First-principles data

Measurements on HgTe (F-43m) find a Grüneisen parameter of -1.2 (zincblende, low-temperature limit, from thermal expansion), a heat capacity of 53.8 J/(mol K) (300 K) and a standard entropy of 27 cal/(mol K) (298 K). With PBEsol, we obtain for coloradoite (HgTe) a heat-capacity-weighted average of the mode Grüneisen parameters at 300 K of 0.603, a constant-pressure heat capacity (Cp) at 300 K of 49.14 J/(mol K) and an absolute entropy at 298.15 K of 106.26 J/(mol K).

Experiment gives CdS (P63mc) a Grüneisen parameter of 0.49 (298 K), a heat capacity of 47.6 J/(mol K) (300 K) and a standard entropy of 17 cal/(mol K) (298.16 K). With PBEsol, we obtain for zinc-blende CdS a heat-capacity-weighted average of the mode Grüneisen parameters at 300 K of 0.453, a constant-pressure heat capacity (Cp) at 300 K of 46.32 J/(mol K) and an absolute entropy at 298.15 K of 72.48 J/(mol K).

With PBEsol, we obtain for ordered CdTe₀.₅Se₀.₅ (P4̄m2) a heat-capacity-weighted average of the mode Grüneisen parameters at 300 K of 0.482, a constant-pressure heat capacity (Cp) at 300 K of 48.54 J/(mol K) and an absolute entropy at 298.15 K of 90.86 J/(mol K).